Crystal, Space group, Functional, Result
monoclinic Li3Mg2IrO6, #12, r2SCAN, main component V_zz of the EFG tensor at Mg 0.29 ×10²¹ V/m²; η of the EFG at Mg 0.32; abs(C_Q) for Mg 1.39 MHz; Mg NQR frequency ν_NQR (highest line) 0.408 MHz
orthorhombic MgPd6Zn5, #65, r2SCAN, main component V_zz of the EFG tensor at Mg -0.55 ×10²¹ V/m²; η of the EFG at Mg 0.07; abs(C_Q) for Mg 2.64 MHz; Mg NQR frequency ν_NQR (highest line) 0.792 MHz
orthorhombic FrCuAm2S4, #63, r2SCAN+rVV10, main component V_zz of the EFG tensor at Fr 15.1 ×10²¹ V/m²; η of the EFG at Fr 0.65; main component V_zz of the EFG tensor at Cu -2.32 ×10²¹ V/m²; η of the EFG at Cu 0.53; abs(C_Q) for Cu 12.3 MHz; Cu NQR frequency ν_NQR (highest line) 6.44 MHz
orthorhombic Ti6AlC4, #63, r2SCAN, main component V_zz of the EFG tensor at Al 1.39 ×10²¹ V/m²; η of the EFG at Al 0.03; abs(C_Q) for Al 4.94 MHz; Al NQR frequency ν_NQR (highest line) 1.48 MHz